Calculated properties

HfTiZn2 (P4/mmm) by DFT (PBEsol) -> cell volume 64.57 Å³, number of formula units Z 1, volume per atom 16.14 Å³
ScCd3C (Pm-3m) by DFT-LDA -> unit cell volume 93.12 Å³, number of formula units Z 1, volume per atom 18.62 Å³
V5Si3N (No. 193) by DFT (r2SCAN) -> unit cell volume (18 atoms) 212.2 Å³
Mn3O6H2 (No. 12) by r2SCAN+U -> unit-cell volume 197.1 Å³, number of formula units Z 2
CdHg6S7 (R3m) by PET-MAD-S 1.6 (machine-learned potential) -> unit cell volume (hexagonal axes, 42 atoms) 1094 Å³
SrBaK2Sb2 (No. 187) by r2SCAN+rVV10 -> unit-cell volume 218.8 Å³, number of formula units Z 1
Hf3Ru4Si (No. 229) by DFT (r2SCAN) -> unit cell volume (16 atoms) 249.8 Å³
ordered MoSe0.5S1.5 (No. 8) by PET-OMAD-S+D3(BJ) (machine-learned potential) -> unit cell volume (24 atoms) 404.7 Å³